formula  method  unit cell volume [Å³]  number of formula units Z
rock-salt LiI  PBE+D3  201.4  4